DFT results

Within r2SCAN+SOC, PbTi2Zr2Sb (space group I4mm) is found to have a unit cell volume (Z = 2) of 252.5 Å³ and a volume per atom of 21.04 Å³. Within r2SCAN+rVV10, Th2Tl3NaSe6 (space group C2/m) is found to have a unit cell volume of 730.3 Å³, a number of formula units Z of 2 and a volume per atom of 30.43 Å³. ScB3N4 (space group Amm2) was studied in rVV10, where its unit cell volume (Z = 4) equals 323.7 Å³. Within HSEsol, LuLi3O3 (space group P21/c) is found to have a unit cell volume (Z = 8) of 552.7 Å³ and a volume per atom of 9.870 Å³. SnTlF7 (space group P21/c) was studied in r2SCAN, where its unit cell volume (36 atoms) equals 504.0 Å³ and its volume per atom equals 14.00 Å³. Within MACE-MPA-0 (machine-learned potential), Zn2CuRu (space group Fm-3m) is found to have a unit cell volume (16 atoms) of 212.3 Å³. Within r2SCAN+rVV10, MgGeF6 (magnesium hexafluorogermanate) (space group R-3) is found to have a unit cell volume (hexagonal axes) of 273.6 Å³ and a number of atoms in the cell of 24. PtTl2Br2Cl4 (space group I4/mmm) was studied in r2SCAN, where its unit cell volume equals 503.0 Å³ and its number of formula units Z equals 2. Within PBE, KIr2GaSi (space group I4mm) is found to have a unit cell volume (10 atoms) of 192.0 Å³ and a volume per atom of 19.20 Å³. Within r2SCAN+U+rVV10, CrVO4H (space group P21) is found to have a unit cell volume (14 atoms) of 121.1 Å³. Within HSE06, MgBe2BP3O12 (space group P1) is found to have a unit cell volume of 208.4 Å³, a number of formula units Z of 1 and a volume per atom of 10.97 Å³. Within r2SCAN, TiAg3Te4 (space group P-43m) is found to have a unit cell volume of 269.9 Å³ and a number of formula units Z of 1. Within rVV10, Mg3Ni2Rh (space group P4/mmm) is found to have a unit cell volume of 87.69 Å³ and a number of atoms in the cell of 6. Within r2SCAN, CaAgRb2F6 (space group P4/mmm) is found to have a unit cell volume of 171.5 Å³ and a number of atoms in the cell of 10. Within r2SCAN, Pt4Mg9Ge (space group P63/mmc) is found to have a unit cell volume (Z = 2) of 509.3 Å³ and a volume per atom of 18.19 Å³. Within OFR2, CuRuMoW (space group Pmm2) is found to have a unit cell volume (4 atoms) of 56.18 Å³.